{"formula": "chalcopyrite ZnSiP2", "sg": "I-42d", "case": "Si vacancy, in the growth that favours it most", "xc": "r2SCAN with HSE06 band edges", "remark": "further charges may be stable", "E_form at the VBM (q = +2) [eV]": 1.25, "E_form at the VBM (q = +1) [eV]": 1.71, "E_form at the VBM (q = 0) [eV]": 2.55, "E_form at the VBM (q = -1) [eV]": 4.63, "E_form at the VBM (q = -2) [eV]": 6.11, "E_form at the VBM (q = -3) [eV]": 7.83}
{"formula": "hexagonal MgCr6P4", "sg": "P-6m2, hexagonal", "xc": "r²SCAN", "DOS at E_F [per eV per atom]": 0.49}
{"formula": "Mn2(HPO3)F2", "sg": "Pnma", "case": "at 300 K", "xc": "r2SCAN+U", "cutoff frequency for 50% of the phonon heat transport [cm-1]": 56, "cutoff frequency for 90% of the phonon heat transport [cm-1]": 163}
{"formula": "monoclinic C9H7BrCl3N3", "sg": "P2_1, monoclinic", "xc": "r2SCAN+rVV10", "minimum C–H interatomic distance [Å]": 1.08, "minimum C–N interatomic distance [Å]": 1.32, "nearest-neighbour spacing d(N–N) [Å]": 1.35, "nearest-neighbour spacing d(C–C) [Å]": 1.37, "minimum C–Cl interatomic distance [Å]": 1.78, "minimum C–Br interatomic distance [Å]": 1.86}